Formula & Space group & System & Functional & θD^el [K] & expt. \\
\hline
NiAs-type TiAs & - & - & PBEsol & 439.8 & - \\
AlBNP & P3m1 & - & PBEsol & 904.0 & - \\
argutite (GeO2) & - & - & PBEsol & 723.7 & Debye temperature 773.3 K (rutile, 293 K, from elastic constants, Hill average of single-crystal elastic constants, ultrasonic pulse) \\
Cu2Mg & P6/mmm & using the LaCu2 cell parameters & PBEsol & 170.8 & unstrained Cu2Mg (C15, Fd-3m): Debye temperature 332 K \\
NbTaW2 & P4/mmm & - & PBEsol & 299.2 & - \\
ZrHfCSi & P4/mmm & - & r²SCAN & 461.3 & - \\
CSi7 & P-4m2 & - & PBEsol & 655.1 & - \\
ordered Sn0.125Si0.875 & P-4m2 & - & PBEsol & 496.2 & - \\
AlRu2Nb & P4/mmm & - & PBEsol & 482.4 & - \\
Li8SeO3 & Pm-3m & - & PBEsol & 578.9 & - \\
Mo3Ti & P4/mmm & - & PBEsol & 399.9 & - \\
MoRuTi2 & P4/mmm & - & PBEsol & 429.4 & - \\